Calculated properties

Formula; Space group; Method; Remark; Result
Ag₂Ni₂AsP; P4mm; PBEsol+DMFT; -; Sommerfeld constant 11.010 mJ/(mol K²)
amorphous Hf44Ta29Al22Sc5 oxide; -; r²SCAN+rVV10; a learned potential made the glass; "lattice vibrational entropy at 300 K 2.26 k_B per atom; zero point energy EZP 73.5 meV atom⁻¹"
Ca₂AuZn₂As₃; P6₃/mmc; DFT (r2SCAN); -; "E_hull 23 meV atom⁻¹; cohesive energy 3.25 eV per atom; electronic density of states at the Fermi level N(EF) 0.03 per eV per atom; band value of the electronic specific heat coefficient 0.56 mJ/(mol K²); D_calc 6.05 g/cm3; energy of formation including the spin-orbit interaction -0.858 eV per atom"
ScNb₃Sn₂C₂; P3m1; DFT (r2SCAN); -; "E_hull 15 meV atom⁻¹; cohesive energy 6.22 eV per atom; electronic density of states at the Fermi level N(EF) 0.40 per eV per atom; band value of the electronic specific heat coefficient 7.60 mJ/(mol K²); D_calc 7.47 g/cm3; energy of formation including the spin-orbit interaction -0.583 eV per atom"